DFT results

Task: estimate the r²SCAN+U result for NiTcF<sub>6</sub> in R-3.
Answer: effective density of states in the valence band at room temperature 8.1e+20 cm⁻³, energy offset ΔE to the next same-spin valence band 0.04 eV and E<sub>VBM</sub> − E<sub>VBM</sub>(opposite spin) 1.71 eV

Q: What does r2SCAN give for Y<sub>2</sub>AgZn<sub>4</sub>Ga<sub>3</sub> in P-4m2?
A: The occupation n_4s per Ga atom is 1.4, the gallium 4s band centre (filled states only, Fermi level at zero) is -6.79 eV, the occupation n_4p per Ga atom is 3.1 and the gallium 4p band centre (filled states only, Fermi level at zero) is -2.78 eV.

Task: estimate the HSE06 result for CaFeAmO<sub>4</sub> in Cmc2<sub>1</sub>.
Answer: calculated direct band gap 2.82 eV

Task: estimate the PBEsol result for KErTe<sub>2</sub> in R-3m (remark: without LO-TO splitting).
Answer: highest phonon wavenumber at q = 0 (without LO–TO splitting) 132 1/cm

Q: What does HSE06 give for a Si–F defect pair (Si<sub>Sc</sub>–F<sub>O</sub>) in cubic Sc<sub>2</sub>O<sub>3</sub> in Ia-3?
A: The total magnetization for charge state q = +2 is 0 μ_B, the total magnetization for charge state q = 0 is 0 μ_B and the total magnetization for charge state q = -2 is 0 μ_B.

Task: estimate the r²SCAN+rVV10 result for CsBa<sub>2</sub>SnS<sub>4</sub> in Cmcm.
Answer: 5d-projected local density of states at the Fermi level per eV per barium atom 0.008, 5s-projected local density of states at the Fermi level per eV per tin atom 0.11, 5p-projected local density of states at the Fermi level per eV per tin atom 0.072 and 3p-projected local density of states at the Fermi level per eV per sulfur atom 0.043

Q: What does r²SCAN + spin-orbit coupling give for MgTa<sub>2</sub>S<sub>4</sub> in Imm2 (remark: The undoped crystal's own electrons and holes change the coefficient by 10 μV/K or more up to 10¹⁸ per cm³ at 300 K, up to 10¹⁹ at 600 K and up to 10²⁰ at 900 K, and the second set's often at heavier doping and lower temperature too. Those values, of which some even have their sign reversed, hang on the gap, and on giving electrons and holes the same relaxation time. r2SCAN usually makes a gap too narrow. HSE06 gives these bands a gap of 0.48 eV)?
A: The relaxation-time-normalized electrical conductivity of the undoped crystal at room temperature is 0.016 ×10¹⁸ per Ω m s, the relaxation-time-normalized electrical conductivity of the undoped crystal at 600 K is 0.52 ×10¹⁸ per Ω m s and the relaxation-time-normalized electrical conductivity of the undoped crystal at 900 K is 2.2 ×10¹⁸ per Ω m s.

Task: estimate the r2SCAN result for LaScRhSi<sub>2</sub> in I-4m2.
Answer: ρλ along the c-axis 21.53 10⁻¹⁶ Ω m²

Task: estimate the r²SCAN+rVV10 with HSE06 band edges result for N on the Se site (N<sub>Se</sub>) in Cd<sub>4</sub>SeS<sub>3</sub> in Pmn2<sub>1</sub> (in the growth that favours it most) (remark: further charges may be stable).
Answer: charge-state +2 formation energy (E<sub>F</sub> at the VB maximum) 3.98 eV, charge-state +1 formation energy (E<sub>F</sub> at the VB maximum) 3.89 eV, charge-state 0 formation energy (E<sub>F</sub> at the VB maximum) 3.54 eV and charge-state -1 formation energy (E<sub>F</sub> at the VB maximum) 4.07 eV

Task: estimate the r2SCAN result for ScNiCuIn in F-43m.
Answer: atomic volume 16 Å^3/atom

Q: What does r²SCAN+rVV10 give for the orthorhombic HfSi<sub>2</sub> (010)/rhombohedral Sb (0001) interface?
A: The work of separation per unit area is 1.29 J m⁻², the shortest film–substrate distance is 2.61 Å and the interfacial contact potential is 0.14 eV.

Q: What does r2SCAN give for CuAg3In4Te8 in Cm?
A: The density of states within about 0.4 eV of the Fermi energy is 0.076 states/eV per atom and the mixing energy relative to AgInTe<sub>2</sub> and CuInTe<sub>2</sub> in the Pmn21 structure is 1.325 meV atom⁻¹.